1. lithium iron silicate (Li2FeSiO4) (Pmn21), Cu_Fe, substitution level 1/4: r2SCAN+rVV10 energy of substitution 0.87 eV
2. Sn₂Rh (I4/mcm), Re replacing Sn, site fraction 1/16: PET-MAD-S 1.6 (machine-learned potential) energy of substitution 2.68 eV
3. Zr4GaSb (P4/mcc), Al_Ga, substitution level 1/4: DFT (PBEsol) energy of substitution 0.54 eV
4. In7AsSb6 (I-4m2), Cd_In (site 2 of 4), substitution level 1/14: DFT (PBEsol) energy of substitution 0.47 eV
5. zinc blende cadmium telluride (F-43m), Fe_Cd, substitution level 1/16: SevenNet-l3i5 (machine-learned potential) energy of substitution 1.58 eV
6. Zr2InAl (I4/mmm), Fe_Al, substitution level 1/8: DFT (PBEsol) energy of substitution 1.25 eV
7. Ti2Co6B (Fm-3m), Pt substituting for Co, 1 in 24: DFT (PBEsol) energy of substitution -0.46 eV
8. Ni3Sn (P63/mmc), Be substituting for Sn, 1 in 6: r2SCAN meta-GGA energy of substitution 0.60 eV
9. V7Co (Im-3m), Mo_V (next to 8 V), substitution level 1/28: DFT (PBEsol) energy of substitution -0.24 eV
10. Sr2Ti3O8 (C2/m), Sc_Ti (site 2 of 2), substitution level 1/6: DFT (PBEsol) energy of substitution 1.71 eV
11. vanadium aluminum carbide MAX phase (P63/mmc), Se_C, substitution level 1/8: vdW-DF3-opt2 (remark: doubtful: it includes the strain energy of another functional's geometry) energy of substitution 4.00 eV
12. Ag2TlAlS4 (I-4), Si_Al, substitution level 1/4: DFT-LDA (remark: doubtful: it includes the strain energy of another functional's geometry) energy of substitution 1.59 eV
13. La3In4Ge (I4/mcm), Si_Ge, substitution level 1/4: r2SCAN+SOC energy of substitution 0.51 eV
14. CsLiHgTe2 (I-4m2), Zn_Li, substitution level 1/5: PET-OMat-S (machine-learned potential) energy of substitution 1.50 eV
15. Ca3Pt6PdB2 (C2/m), Au_Pt, substitution level 1/18: HSE06 hybrid DFT energy of substitution 1.09 eV
16. Y3Sc2GaN6 (Cm), P_N (next to 2 Ga, 3 Sc and 1 Y), substitution level 1/18: r2SCAN+SOC (remark: doubtful: it includes the strain energy of another functional's geometry) energy of substitution 0.50 eV